[r²SCAN] K₃Ba₄AgZr₄Nb₄O₂₄ (P4̄3m): formation energy = -3.11 eV atom⁻¹
[GGA-PBEsol] Sc₂Co₅GaB₂ (P4/mbm): compression modulus = 201 GPa
[r²SCAN] LaNi₂Si (R3̄m): highest phonon frequency ω_max = 382 cm⁻¹, first moment of the normalized phonon density of states = 182 cm⁻¹, Debye temperature from the first moment of the phonon density of states = 350 K, widest gap in the phonon density of states = 105 cm⁻¹, ZPE = 33.9 meV atom⁻¹, specific heat capacity at constant volume cV (T = 298 K) = 0.324 J/(g K)
[HSE06 + spin-orbit coupling] K₂CuNbSe₄ (Fddd), n-type conduction: S at carrier concentration 1e+18 cm⁻³ and T = 900 K = -730 uV/K, S at carrier concentration 1e+19 cm⁻³ and T = 900 K = -531 uV/K, S at carrier concentration 1e+20 cm⁻³ and T = 900 K = -334 uV/K, S at carrier concentration 1e+21 cm⁻³ and T = 900 K = -143 uV/K
[DFT-LDA] Al2AsSb (P3m1): mh* (harmonic average over directions) = 0.241 mₑ, Voigt–Reuss–Hill shear modulus = 35.45 GPa, Young's modulus (Voigt–Reuss–Hill average) = 89.61 GPa, C11 = 115.0 GPa, C12 = 41.59 GPa
[MS2] Co₂HfSi₂ (I4/mmm): density of states within about 0.2 eV of the Fermi energy = 0.381 states/eV per atom
[r2SCAN + spin-orbit coupling] Li₂US₄ (Imma): spin-splitting energy ΔE (VB) = 0.00 meV, valence-band spin-splitting coefficient α = 0.00 eV Å, spin-orbit-induced spin splitting in the conduction band = 0.00 meV, conduction band spin splitting parameter αc = 0.00 eV Å
[PET-OMAD-S (machine-learned potential)] HgCd₃Te₄ (I4̄2m): frequency of the lowest Γ-point optical mode (negative values denote imaginary frequencies) = 25.53 cm⁻¹
[HSE] CrMo2Ir6Zn3 (Cmmm): density of states within about 0.4 eV of the Fermi energy = 0.381 states/eV per atom
[HSE06 + spin-orbit coupling] ZnAlAsSe (R3m), hole-type charge carriers: peak thermoelectric power factor per relaxation time at room temperature for a thermopower magnitude of 100 μV/K or more = 6.4 ×10¹⁰ W/(m K² s), peak thermoelectric power factor per relaxation time at 600 K for a thermopower magnitude of 100 μV/K or more = 25 ×10¹⁰ W/(m K² s)
[LAK] TiTeSe₄O₁₂ (P1̄): calculated E_gap = 2.17 eV
[r²SCAN] Sr₄HfO₆ (R3̄c): Fröhlich coupling constant α for electrons = 5.58, effective LO phonon energy ħω_LO = 60 meV
[r²SCAN] TiTa₂C₂ (C2/c): avg. Im ε_inter for λ from 800 to 2500 nm = 26
[r2SCAN+rVV10] I4/mmm ZrH2(101) on I-42d AgAlTe2(103), fit 4 (remark: this method failed a lab check: work of separation): W_sep = 1.23 J/m^2
[HSE] MgCr₂SnSe₆ (R3): calculated smallest direct gap = 1.28 eV, calculated E_gap with SO coupling = 0.83 eV
[HSE] CsRb(O₂)₂ (C2/m): calculated smallest direct gap = 2.25 eV